First-principles data

| Formula | Space group | System | Method | Remark | Result | measured |
|---|---|---|---|---|---|---|
| AuClTe₂ | Cmcm, No. 63 | - | HSE06+SOC | - | undoped electrical conductivity over relaxation time along the a axis at 300 K 45 ×10¹⁸ per Ω m s; undoped electrical conductivity over relaxation time along the a axis at 600 K 50 ×10¹⁸ per Ω m s; undoped electrical conductivity over relaxation time along the a axis at 900 K 59 ×10¹⁸ per Ω m s | - |
| HfVB2 | Amm2 | - | DFT (r2SCAN) | - | mean atoms-in-molecules (AIM) basin volume for Hf 12.6 Å3; mean atoms-in-molecules (AIM) basin volume for V 10.7 Å3; mean atoms-in-molecules (AIM) basin volume for B 10.4 Å3 | - |
| rubidium palladium fluoride (Rb₂PdF₆) | Fm3̄m, No. 225 | - | GW (G₀W₀@r2SCAN) | - | computed band gap 6.6 eV | - |
| ordered LiGaSe₀.₅S₁.₅ | C2, No. 5 | - | HISS+SOC | - | polycrystalline longitudinal sound velocity 4.962 km/s; polycrystalline shear wave velocity 2.727 km/s; Debye temperature Θ_D from the average sound velocity 330.6 K | - |
| Ca2AgAu3Zn4 | P-4m2 | - | DFT (r2SCAN) | - | free-carrier plasma frequency 5.26 eV; rms Fermi velocity ⟨v_F²⟩^(1/2) 7.27 ×10⁵ m/s; ρλ 14.0 ×10⁻¹⁶ Ω m²; plasma frequency along the direction where it is lowest 4.20 eV; ħω_p (max) 5.72 eV; ρλ along the most favorable axis 11.7 ×10⁻¹⁶ Ω m² | - |
| MnFe2PdNi2 | P4mm | - | DFT (LDA) | - | electronic DOS in a window of about ±0.2 eV centered on the Fermi energy 0.991 states/eV per atom; spin polarisation of the electronic states near the Fermi level -48.57 %; highest spin magnetic moment among all atomic sites 3.292 μ_B | - |
| C₁₄H₁₂O₈SZn | P2/c, No. 13 | - | r2SCAN+rVV10 | - | electron effective mass m* along a direction tilted 8° from the reciprocal axis a* 5.7 mₑ; conduction-band effective mass along b 24 mₑ; electron effective mass at 8° from the c axis 32 mₑ | - |
| monoclinic zirconia | P2₁/c, No. 14 | hafnium-vacancy pair (HfZr–VZr) | PBE0 | the host may rearrange around Hf_Zr–v_Zr(0); Hf_Zr–v_Zr can rearrange into a lower defect; the host may rearrange around v_Zr(0); v_Zr can rearrange into a lower defect | E_bind for (Hf(Zr)-Va(Zr))⁰ from Hf(Zr)⁰ + Va(Zr)⁰ (energy released on pairing) 0.01 eV | - |
| CuGaMg₃RhY₃ | P6̄, No. 174 | - | DFT (r2SCAN) | - | ratio of absorption cross-section to particle volume for a small sphere suspended in water at wavelengths of 400 to 700 nm 20 μm²/μm³; ratio of absorption cross-section to particle volume for a small sphere suspended in water at wavelengths of 700 to 1350 nm 5.3 μm²/μm³ | - |
| C₅H₅F₅O₂Zn | P1̄, No. 2 | - | r2SCAN+rVV10 | - | energy separation ΔE to the next valence band 0.01 eV | - |
| Sr5Mn2N6 | C2/c | - | DFT (r2SCAN) | - | bulk modulus K 80 GPa | - |
| strontium silver ruthenium oxide (Sr₂AgRuO₆) | R3, No. 146 | - | hybrid DFT (HSE06) | - | computed minimum direct band gap 0.83 eV | - |
| GeSi₅(100) surface | Pmn2₁, No. 31 | 7.7 Å film with H-terminated surfaces | HSEsol | - | CBM depth below vacuum 3.2 eV | - |
| La-Mg-In compound La₅MgIn₆ | Immm, No. 71 | - | DFT (r2SCAN) | - | interband part of Im ε(ω) at a photon energy of 3 eV 13; interband part of Im ε(ω) at a photon energy of 5 eV 5.7 | - |
| ordered Hg₀.₂₅Zn₀.₇₅Se₀.₇₅Te₀.₂₅ | Imm2, No. 44 | - | Stillinger-Weber (force field) | without LO-TO splitting | ω_max(Γ) 314 cm⁻¹ | - |
| tetraindium triselenide (In₄Se₃) | Pnnm, No. 58 | electrons | r2SCAN+SOC | The undoped crystal's own electrons and holes change the coefficient by 10 μV/K or more up to 10¹⁸ per cm³ at 600 K and up to 10¹⁹ at 900 K, and the second set's often at heavier doping and lower temperature too. Those values hang on the gap, and on giving electrons and holes the same relaxation time. r2SCAN usually makes a gap too narrow. HSE06 gives these bands a gap of 0.59 eV | (S²σ/τ)_max at T = 300 K subject to abs(S) ≥ 100 μV/K 2.0 ×10¹⁰ W/(m K² s); (S²σ/τ)_max at T = 600 K subject to abs(S) ≥ 100 μV/K 11 ×10¹⁰ W/(m K² s) | - |
| Ba-In-Ga compound Ba₂In₂Ga | C2/m, No. 12 | - | DFT (r2SCAN) | - | mean atoms-in-molecules (AIM) basin volume for Ba 32.6 Å3; mean atoms-in-molecules (AIM) basin volume for In 41.2 Å3; mean atoms-in-molecules (AIM) basin volume for Ga 32.0 Å3 | - |
| Sr-Ga-Al compound Sr₃GaAl₃ | C2/m, No. 12 | - | DFT (r2SCAN) | - | L* (CIELAB colour) 76; a* (CIELAB colour) -1; CIELAB yellow-blue coordinate b* 1; CIE 1976 a,b chroma 1 | - |
| zircon-type lutetium orthovanadate | I4₁/amd, No. 141 | - | DFT (r2SCAN) | - | mass density 6.30 g/cm3; energy above the convex hull of competing phases -196 meV per atom; cohesive energy 6.64 eV per atom | density = 6.266 g/cm³ (zircon-type, single crystal, 296 K, X-ray density, single-crystal X-ray diffraction) |
| Co-Cu-Al compound Co₃CuAl₃ | R3m, No. 160 | ε = +3% along [0001], all other strain components zero | GAM | - | electronic DOS in a window of about ±0.2 eV centered on the Fermi energy 0.706 states/eV per atom; spin polarisation of the electronic states near the Fermi level -55.62 %; highest spin magnetic moment among all atomic sites 1.912 μ_B | - |
| cesium antimonide (Cs₂Sb) | Pnma, No. 62 | - | r2SCAN+rVV10 | - | energy above hull (E_hull) 0.0 meV per atom; cohesive energy 2.07 eV per atom; mass density 4.54 g/cm3; energy of formation including the spin-orbit interaction -0.619 eV per atom | - |
| Ti-Mo-Al compound Ti₃MoAl₂ | P3̄m1, No. 164 | - | DFT (r2SCAN) | - | elastic modulus c11 266 GPa; elastic modulus c12 109 GPa; elastic modulus c13 71.2 GPa; elastic modulus c33 283 GPa; elastic modulus c44 70.9 GPa; elastic modulus c14 28.7 GPa | - |
| O₈P₂SnTi | P2₁/m, No. 11 | - | DFT (r2SCAN) | - | electron occupation of the 3d subshell per titanium atom 1.9; VBM-referenced center of mass of the occupied Ti 3d partial DOS -4.51 eV; electron occupation of the 5s subshell per tin atom 1.7; VBM-referenced center of mass of the occupied Sn 5s partial DOS -3.02 eV; electron occupation of the 5p subshell per tin atom 1.0; VBM-referenced center of mass of the occupied Sn 5p partial DOS -3.49 eV | - |
| amorphous Ge25Sb5Te53S17 | - | - | r2SCAN+rVV10 | a learned potential made the glass; this method failed its lab check; its conductivities tend to be low | Allen-Feldman thermal conductivity at 100 K 0.118 W/mK; Allen-Feldman thermal conductivity at 150 K 0.123 W/mK; Allen-Feldman thermal conductivity at 200 K 0.125 W/mK; Allen-Feldman thermal conductivity at 250 K 0.126 W/mK; Allen-Feldman thermal conductivity at 400 K 0.127 W/mK; Allen-Feldman thermal conductivity at 500 K 0.127 W/mK | - |